DFT results

| Formula | Space group | Method | Result |
|---|---|---|---|
| La2SSeH2 | P-3m1 | vdW-DF3-opt2 | unit cell volume 111.5 Å³; number of atoms in the cell 6; volume per atom 18.59 Å³ |
| FePt6Pd | Pmm2 | EAM (force field) | conventional cell volume 116.8 Å³; number of formula units Z 1; volume per atom 14.60 Å³ |
| BC8 carbon | - | PET-MAD-S 1.6 (machine-learned potential) | unit cell volume (16 atoms) 89.20 Å³; volume per atom 5.575 Å³ |
| Ni8CuAg5 | Amm2 | PBEsol | unit cell volume 356.3 Å³; number of atoms in the cell 28 |
| HfZr2N | C2 | MS-PBEl | cell volume V (16 atoms) 286.8 Å³; volume per atom 17.93 Å³ |
| PtTl | P63/mmc | r2SCAN | cell volume V (4 atoms) 87.04 Å³ |
| CsK3S2 | P-4m2 | r²SCAN+rVV10 | unit-cell volume (6 atoms) 216.7 Å³ |
| CaMgPtGa | Cmc2_1 | r2SCAN | volume of the conventional unit cell 329.6 Å³; number of atoms in the cell 16 |